First-principles data

r2SCAN predicts that MgNiPt2 in Cmmm has an interband ε2 (3 eV) of 12 and an interband ε2 (5 eV) of 6.0. r2SCAN predicts that the InP3/3C-SiC (110) interface has an interface energy of 2.07 J/m².